DFT results

N-type conduction in LaBiO4 (#15) was studied in HSE06 with spin–orbit coupling, where its maximum power factor per unit relaxation time (PF/τ) at 300 K equals 2.7 ×10¹⁰ W/(m K² s), its maximum power factor per unit relaxation time (PF/τ) at 600 K equals 7.3 ×10¹⁰ W/(m K² s) and its maximum power factor per unit relaxation time (PF/τ) at 900 K equals 13 ×10¹⁰ W/(m K² s).